Task: estimate the r2SCAN+rVV10 result for NaCsSe (P4/nmm, #129).
Answer: energy of formation -1.3 eV per atom

Task: estimate the SevenNet-l3i5 (machine-learned potential) result for HfGe (Pnma, #62).
Answer: energy of formation -0.7 eV per atom

Task: estimate the r2SCAN result for a Cl$_{\mathrm{Se}}$ center (site 1 of 2) in HgCd$_{2}$SeTe$_{2}$ (P3m1, #156) (1 of 6 replaced).
Answer: calculated gap between filled and empty levels 0.000 eV

Task: estimate the r2SCAN result for SnLiK$_{2}$F$_{6}$ (R$\bar{3}$m, #166).
Answer: energy of formation -2.9 eV per atom

Task: estimate the r2SCAN+rVV10 with HSE06 band edges result for a Li$_{\mathrm{Cd}}$ center in ordered Mg$_{0.5}$Cd$_{0.5}$Te$_{0.5}$Se$_{0.5}$ (R3m, #160) (in the growth environment that most promotes this defect).
Answer: formation energy with Fermi level at valence band top (charge 0) 0.79 eV and formation energy with Fermi level at valence band top (charge -1) 0.90 eV

Task: estimate the HSE06 result for the (100) surface of RbCaF3 (P4/mbm) (12.5 Å film).
Answer: surface electron affinity 1.2 eV

Task: estimate the r2SCAN result for Sn$_{2}$CuS$_{4}$ (Fd$\bar{3}$m, #227).
Answer: unscreened plasma energy of free electrons 3.21 eV, lowest plasmon 1.02 eV, width of clear window above plasmon 0.29 eV, sunlight absorbed by an opaque piece 68 %, daylight through a 10 nm film 55 % and mean interband ε2 from 800 to 2500 nm 1.4

Task: estimate the MS-B86bl result for MoTi$_{2}$C (C2/m, #12).
Answer: volume 13 Å³ per atom

Task: estimate the r2SCAN result for SrAu5Hg (I-4m2).
Answer: bulk modulus 97 GPa

Task: estimate the r2SCAN result for ZrMnPt2 (I4/mmm).
Answer: unscreened plasma energy of free electrons 2.20 eV, least unscreened plasma energy over polarisations 2.14 eV, lowest plasmon 13.16 eV, plasmonic quality −ε1/ε2 at 633 nm 0.20, sunlight absorbed by an opaque piece 42 % and daylight through a 10 nm film 23 %

Q: What does r2SCAN+rVV10 and r2SCAN give for Hf2SeS3 (P-3m1)?
A: The electron Frohlich coupling is 1.26, the electron polaron binding is 40 meV, the electron polaron mass is 0.65 m_e, the hole Frohlich coupling is 1.74, the hole polaron binding is 58 meV and the hole polaron mass is 1.3 m_e.

Q: What does r2SCAN+rVV10 give for the (331) surface of InGa3N4 (P-43m) (remark: may be polar)?
A: The surface energy is 2.4 J/m².